Simulation summary

When Sc6InAs2Te3 (C2/m, no. 12) is calculated with r2SCAN, the worst-axis resistivity scaling figure of merit ρ0 × λ is 42.7 ×10⁻¹⁶ Ω m².